Computed values

PbMgCoF6 (space group P-31c, no. 163) / r2SCAN+U / magnetic moment at the Co site 2.65 Bohr magnetons
Sr2EuI6 (space group C2/m, no. 12) / r2SCAN+rVV10 / magnetic moment at the Eu site 6.93 Bohr magnetons
RaLaZnAmO5 (space group Fmmm, no. 69) / r2SCAN / magnetic moment at the Am site 5.38 Bohr magnetons
Mn6AlGe (space group P4/mmm, no. 123) / r2SCAN / magnetic moment at the Al site 0.06 Bohr magnetons / magnetic moment at the Ge site -0.05 Bohr magnetons